Simulation summary

crystal, symmetry, method, result, experimental value
CuNi5, P-6m2, PBEsol+DMFT, Sommerfeld coefficient γ 128.34 mJ/(mol K²), -
AlCdLa3S7, P63, r2SCAN meta-GGA, entropy of lattice vibrations at 50 K 43 J/(mol K); entropy of lattice vibrations at 100 K 131 J/(mol K); entropy of lattice vibrations at 200 K 280 J/(mol K); entropy of lattice vibrations at 298 K 385 J/(mol K); entropy of lattice vibrations at 600 K 584 J/(mol K); entropy of lattice vibrations at 1000 K 736 J/(mol K), -
Ag2SrSi2, I4/mmm, r2SCAN meta-GGA, energy above the ground-state hull 9 meV per atom; energy of cohesion 3.68 eV/atom; density of states at the Fermi level 0.28 per eV per atom; bare electronic specific heat coefficient γ 3.25 mJ/(mol K²); D_calc 5.91 g/cc, "density 5.94 g/cm³ (ThCr2Si2 type, X-ray density, X-ray diffraction)"
In3CuIr2Mg3, P-62m, r2SCAN meta-GGA, energy above the ground-state hull 76 meV per atom; energy of cohesion 3.64 eV/atom; density of states at the Fermi level 0.37 per eV per atom; bare electronic specific heat coefficient γ 7.92 mJ/(mol K²); D_calc 9.04 g/cc; energy of formation including the spin-orbit interaction -0.241 eV/atom, -
FeRhSr2Ge2, P-4m2, PBEsol+DMFT, Sommerfeld coefficient γ 12.906 mJ/(mol K²), -
AlSe, P63mc, r2SCAN+rVV10, Cv (T = 50 K) 13.4 J/(mol K); Cv (T = 100 K) 25.8 J/(mol K); Cv (T = 200 K) 39.6 J/(mol K); Cv (T = 298 K) 44.6 J/(mol K); Cv (T = 600 K) 48.4 J/(mol K); Cv (T = 1000 K) 49.4 J/(mol K), -
ScHfRh2, P4/mmm, r2SCAN meta-GGA, energy above the ground-state hull 23 meV per atom; energy of cohesion 6.31 eV/atom; density of states at the Fermi level 0.65 per eV per atom; bare electronic specific heat coefficient γ 6.16 mJ/(mol K²); D_calc 10.53 g/cc; energy of formation including the spin-orbit interaction -0.990 eV/atom, -
Cu4TiSc, P4/mmm, PBEsol+DMFT, Sommerfeld coefficient γ 12.120 mJ/(mol K²), -